Computed values

Calculations on MgCdZnTe₂Se (C2) with r²SCAN yield a conventional cell volume of 722.9 Å³, a number of formula units Z of 4 and a volume per atom of 30.12 Å³.
Calculations on ordered Cd₀.₂Hg₀.₈Se₀.₂Te₀.₈ (Imm2) with PBEsol yield a conventional cell volume (20 atoms) of 665.1 Å³.
With PET-OMAD-S (machine-learned potential), we obtain for Sc6Ga2O (Fm-3m) a conventional cell volume (36 atoms) of 649.2 Å³ and a volume per atom of 18.03 Å³.
Calculations on Rb₂NiP₂ (rubidium nickel phosphide) (Ibam) with r²SCAN yield a conventional cell volume (Z = 4) of 575.6 Å³.
Calculations on HfZrCTe (P6̄m2) with MS-B86bl yield a conventional cell volume (8 atoms) of 141.3 Å³.
Calculations on Bi (R3̄m) with r2SCAN+rVV10 yield a conventional cell volume (hexagonal axes) of 656.6 Å³ and a number of atoms in the cell of 18.
Calculations on AlN (aluminum nitride) (F4̄3m) with PW91 yield a conventional cell volume (Z = 4) of 85.80 Å³.
With PET-OMat-S (machine-learned potential), we obtain for VNi₅ intermetallic (Cmmm) a conventional cell volume of 132.2 Å³ and a number of formula units Z of 2.
With r²SCAN, we obtain for CaTeO₃ (P2₁) a conventional cell volume of 515.4 Å³ and a number of formula units Z of 6.
With GFN1-xTB (tight binding), we obtain for Ge2Si (I4/mmm) a conventional cell volume (Z = 2) of 126.8 Å³.
Calculations on TaTi₂VO₈ (tantalum titanium vanadium oxide) (Pmmm) with PET-OMat-S (machine-learned potential) yield a conventional cell volume of 133.7 Å³, a number of atoms in the cell of 12 and a volume per atom of 11.14 Å³.
Calculations on MgPdAgIn intermetallic (F4̄3m) with PBEsol yield a conventional cell volume (16 atoms) of 275.6 Å³.